Calculated properties

[PBEsol] ZrCu2BeS4 (No. 5): configurational energy (I-42m ordering taken as zero) = -2.232 meV atom⁻¹